Simulation summary

Calculations on P1 S1 Sc2 (R-3m) with r2SCAN yield a unscreened plasma energy of free electrons of 5.06 eV, a least unscreened plasma energy over polarisations of 4.65 eV, a lowest plasmon of 1.58 eV, a width of clear window above plasmon of 0.00 eV, a sunlight absorbed by an opaque piece of 54 % and a daylight through a 10 nm film of 59 %.
Calculations on Pd5SnSi (P4/mmm) with r2SCAN yield a unscreened plasma energy of free electrons of 3.57 eV, a least unscreened plasma energy over polarisations of 3.49 eV, a plasmonic quality −ε1/ε2 at 633 nm of 0.38, a sunlight absorbed by an opaque piece of 35 %, a daylight through a 10 nm film of 22 % and a width of hyperbolic range of 0.00 eV.
With r2SCAN, we obtain for MgZnAl14 (Amm2) a unscreened plasma energy of free electrons of 9.16 eV, a least unscreened plasma energy over polarisations of 8.74 eV, a lowest plasmon of 15.54 eV, a plasmonic quality −ε1/ε2 at 633 nm of 3.3, a sunlight absorbed by an opaque piece of 7 % and a daylight through a 10 nm film of 8 %.
Calculations on the Sr-Au-Al-Sn compound Sr<sub>2</sub>Au<sub>4</sub>Al<sub>3</sub>Sn (P-4m2) with r2SCAN yield a unscreened plasma energy of free electrons of 4.80 eV, a least unscreened plasma energy over polarisations of 2.18 eV, a lowest plasmon of 11.75 eV, a plasmonic quality −ε1/ε2 at 633 nm of 0.87, a sunlight absorbed by an opaque piece of 30 % and a daylight through a 10 nm film of 29 %.
Calculations on the Ba-Pt-Ga compound Ba<sub>2</sub>Pt<sub>5</sub>Ga<sub>4</sub> (Fmmm) with r2SCAN yield a unscreened plasma energy of free electrons of 3.10 eV, a least unscreened plasma energy over polarisations of 2.11 eV, a lowest plasmon of 11.74 eV, a plasmonic quality −ε1/ε2 at 633 nm of 0.56 and a sunlight absorbed by an opaque piece of 40 %.
Calculations on the Pd-Ag-Sn compound PdAg<sub>4</sub>Sn (C2/m) with r2SCAN yield a unscreened plasma energy of free electrons of 6.39 eV, a least unscreened plasma energy over polarisations of 6.09 eV, a plasmonic quality −ε1/ε2 at 633 nm of 1.1, a sunlight absorbed by an opaque piece of 27 %, a daylight through a 10 nm film of 36 % and a width of hyperbolic range of 0.00 eV.
With r2SCAN, we obtain for the Sc-Rh-Pd-Ga compound Sc<sub>3</sub>Rh<sub>2</sub>PdGa<sub>3</sub> (P-62m) a unscreened plasma energy of free electrons of 3.72 eV, a least unscreened plasma energy over polarisations of 3.53 eV, a lowest plasmon of 12.42 eV, a sunlight absorbed by an opaque piece of 41 %, a daylight through a 10 nm film of 25 % and a width of hyperbolic range of 0.00 eV.
With r2SCAN, we obtain for HfRh6As4 (P-6m2) a unscreened plasma energy of free electrons of 2.56 eV, a least unscreened plasma energy over polarisations of 2.23 eV, a lowest plasmon of 21.70 eV, a sunlight absorbed by an opaque piece of 49 %, a daylight through a 10 nm film of 22 % and a width of hyperbolic range of 0.00 eV.
Calculations on Ti6ZnSn (P-6m2) with r2SCAN yield a unscreened plasma energy of free electrons of 1.70 eV, a least unscreened plasma energy over polarisations of 1.50 eV, a lowest plasmon of 15.86 eV, a plasmonic quality −ε1/ε2 at 633 nm of 0.05, a sunlight absorbed by an opaque piece of 41 % and a daylight through a 10 nm film of 23 %.
Calculations on the palladium tin telluride Pd<sub>2</sub>SnTe<sub>3</sub> (P-3m1) with r2SCAN+rVV10 yield a unscreened plasma energy of free electrons of 4.24 eV, a least unscreened plasma energy over polarisations of 3.94 eV, a lowest plasmon of 17.10 eV, a plasmonic quality −ε1/ε2 at 633 nm of 0.63, a sunlight absorbed by an opaque piece of 30 % and a daylight through a 10 nm film of 21 %.
Calculations on Y3Mg3PdZn2 (P-62m) with r2SCAN yield a unscreened plasma energy of free electrons of 3.60 eV, a least unscreened plasma energy over polarisations of 3.03 eV, a lowest plasmon of 11.51 eV, a plasmonic quality −ε1/ε2 at 633 nm of 0.59, a sunlight absorbed by an opaque piece of 37 % and a daylight through a 10 nm film of 35 %.
Calculations on the nickel gallium telluride Ni<sub>5</sub>GaTe<sub>2</sub> (I4/mmm) with r2SCAN+rVV10 yield a unscreened plasma energy of free electrons of 3.13 eV, a least unscreened plasma energy over polarisations of 1.54 eV, a lowest plasmon of 17.90 eV, a plasmonic quality −ε1/ε2 at 633 nm of 0.19, a sunlight absorbed by an opaque piece of 40 % and a daylight through a 10 nm film of 22 %.
With r2SCAN, we obtain for the hafnium zirconium antimonide HfZrSb (P4/nmm) a unscreened plasma energy of free electrons of 4.04 eV, a least unscreened plasma energy over polarisations of 2.49 eV, a lowest plasmon of 17.65 eV, a sunlight absorbed by an opaque piece of 45 %, a daylight through a 10 nm film of 24 % and a width of hyperbolic range of 0.00 eV.
With r2SCAN, we obtain for the Ti-Mn-Co compound TiMnCo<sub>2</sub> (P4/mmm) a unscreened plasma energy of free electrons of 3.43 eV, a least unscreened plasma energy over polarisations of 2.94 eV, a lowest plasmon of 15.72 eV, a sunlight absorbed by an opaque piece of 46 %, a daylight through a 10 nm film of 13 % and a width of hyperbolic range of 0.00 eV.
Calculations on LaNiRhGaSn (P4/nmm) with r2SCAN yield a unscreened plasma energy of free electrons of 3.89 eV, a least unscreened plasma energy over polarisations of 3.43 eV, a lowest plasmon of 13.18 eV, a plasmonic quality −ε1/ε2 at 633 nm of 0.06, a sunlight absorbed by an opaque piece of 43 % and a daylight through a 10 nm film of 28 %.
Calculations on Y2SbO2 (I4/mmm) with r2SCAN yield a unscreened plasma energy of free electrons of 4.77 eV, a least unscreened plasma energy over polarisations of 0.31 eV, a lowest plasmon of 2.30 eV, a width of clear window above plasmon of 0.62 eV and a sunlight absorbed by an opaque piece of 46 %.
With r2SCAN, we obtain for the Th-Au-In compound ThAu<sub>2</sub>In (Fm-3m) a unscreened plasma energy of free electrons of 6.24 eV, a lowest plasmon of 12.84 eV, a plasmonic quality −ε1/ε2 at 633 nm of 1.2, a sunlight absorbed by an opaque piece of 33 %, a daylight through a 10 nm film of 46 % and a mean interband ε2 from 800 to 2500 nm of 37.
Calculations on Sc3MgZr2 (P4/mmm) with r2SCAN yield a unscreened plasma energy of free electrons of 3.15 eV, a least unscreened plasma energy over polarisations of 2.00 eV, a lowest plasmon of 13.95 eV, a plasmonic quality −ε1/ε2 at 633 nm of 0.22, a sunlight absorbed by an opaque piece of 39 % and a daylight through a 10 nm film of 27 %.
Calculations on the Ca-Zn-Sn compound CaZn<sub>4</sub>Sn<sub>3</sub> (P4/mmm) with r2SCAN yield a unscreened plasma energy of free electrons of 4.34 eV, a least unscreened plasma energy over polarisations of 3.49 eV, a lowest plasmon of 12.62 eV, a sunlight absorbed by an opaque piece of 37 %, a daylight through a 10 nm film of 18 % and a width of hyperbolic range of 0.00 eV.
Calculations on the Y-Co compound YCo (R-3m) with r2SCAN+rVV10 yield a unscreened plasma energy of free electrons of 2.92 eV, a least unscreened plasma energy over polarisations of 1.22 eV, a lowest plasmon of 12.57 eV, a sunlight absorbed by an opaque piece of 46 %, a daylight through a 10 nm film of 25 % and a width of hyperbolic range of 0.00 eV.
Calculations on the Ni-Zn-Al compound Ni<sub>2</sub>ZnAl<sub>2</sub> (P4/mbm) with r2SCAN yield a unscreened plasma energy of free electrons of 4.92 eV, a least unscreened plasma energy over polarisations of 4.80 eV, a lowest plasmon of 16.54 eV, a plasmonic quality −ε1/ε2 at 633 nm of 0.28, a sunlight absorbed by an opaque piece of 40 % and a daylight through a 10 nm film of 20 %.
With r2SCAN, we obtain for the Y-Zr-Pt compound YZrPt<sub>2</sub> (P2<sub>1</sub>/m) a unscreened plasma energy of free electrons of 3.49 eV, a least unscreened plasma energy over polarisations of 3.24 eV, a lowest plasmon of 12.68 eV, a sunlight absorbed by an opaque piece of 43 %, a daylight through a 10 nm film of 31 % and a width of hyperbolic range of 0.00 eV.
With r2SCAN, we obtain for MAX-phase Nb<sub>2</sub>GeC a unscreened plasma energy of free electrons of 4.58 eV, a least unscreened plasma energy over polarisations of 4.37 eV, a lowest plasmon of 18.88 eV, a sunlight absorbed by an opaque piece of 43 %, a daylight through a 10 nm film of 23 % and a width of hyperbolic range of 0.00 eV.
Calculations on the Rh-Pt-Al compound RhPt<sub>2</sub>Al<sub>3</sub> (P4/mmm) with r2SCAN yield a unscreened plasma energy of free electrons of 6.14 eV, a least unscreened plasma energy over polarisations of 5.76 eV, a lowest plasmon of 20.29 eV, a plasmonic quality −ε1/ε2 at 633 nm of 0.60, a sunlight absorbed by an opaque piece of 36 % and a daylight through a 10 nm film of 45 %.
Calculations on the Sc-Zr-Ni compound ScZr<sub>2</sub>Ni<sub>2</sub> (C2/m) with r2SCAN yield a unscreened plasma energy of free electrons of 2.55 eV, a least unscreened plasma energy over polarisations of 1.94 eV, a lowest plasmon of 14.54 eV, a plasmonic quality −ε1/ε2 at 633 nm of 0.03, a sunlight absorbed by an opaque piece of 42 % and a daylight through a 10 nm film of 23 %.
Calculations on the Sr-Pd compound SrPd<sub>2</sub> (P6<sub>3</sub>/mmc) with r2SCAN yield a unscreened plasma energy of free electrons of 2.41 eV, a least unscreened plasma energy over polarisations of 1.96 eV, a lowest plasmon of 8.23 eV, a sunlight absorbed by an opaque piece of 46 %, a daylight through a 10 nm film of 26 % and a width of hyperbolic range of 0.00 eV.
Calculations on HfCoRhAl (F-43m) with r2SCAN yield a unscreened plasma energy of free electrons of 3.58 eV, a lowest plasmon of 16.30 eV, a sunlight absorbed by an opaque piece of 53 %, a daylight through a 10 nm film of 26 % and a mean interband ε2 from 800 to 2500 nm of 19.
Calculations on the Cu-Au-Sn compound Cu<sub>2</sub>Au<sub>8</sub>Sn (Cmmm) with r2SCAN yield a unscreened plasma energy of free electrons of 5.89 eV, a least unscreened plasma energy over polarisations of 5.39 eV, a plasmonic quality −ε1/ε2 at 633 nm of 0.88, a sunlight absorbed by an opaque piece of 27 %, a daylight through a 10 nm film of 32 % and a width of hyperbolic range of 0.00 eV.
Calculations on the Cu-Au-Al compound Cu<sub>5</sub>Au<sub>5</sub>Al<sub>2</sub> (C2/m) with r2SCAN yield a unscreened plasma energy of free electrons of 7.00 eV, a least unscreened plasma energy over polarisations of 6.88 eV, a plasmonic quality −ε1/ε2 at 633 nm of 2.0, a sunlight absorbed by an opaque piece of 22 %, a daylight through a 10 nm film of 44 % and a width of hyperbolic range of 0.00 eV.
Calculations on the Ca-Cu-Ag compound Ca<sub>3</sub>CuAg (P2<sub>1</sub>/m) with r2SCAN yield a unscreened plasma energy of free electrons of 3.53 eV, a least unscreened plasma energy over polarisations of 3.20 eV, a lowest plasmon of 9.10 eV, a plasmonic quality −ε1/ε2 at 633 nm of 1.6, a sunlight absorbed by an opaque piece of 28 % and a daylight through a 10 nm film of 51 %.
With r2SCAN, we obtain for the cobalt rhodium copper germanide CoRhCuGe (F-43m) a unscreened plasma energy of free electrons of 4.88 eV, a lowest plasmon of 19.56 eV, a plasmonic quality −ε1/ε2 at 633 nm of 0.22, a sunlight absorbed by an opaque piece of 38 %, a daylight through a 10 nm film of 29 % and a mean interband ε2 from 800 to 2500 nm of 42.
With r2SCAN, we obtain for Ti3Ni2Zn3 (P-62m) a unscreened plasma energy of free electrons of 3.69 eV, a least unscreened plasma energy over polarisations of 2.81 eV, a lowest plasmon of 14.75 eV, a plasmonic quality −ε1/ε2 at 633 nm of 0.14, a sunlight absorbed by an opaque piece of 40 % and a daylight through a 10 nm film of 23 %.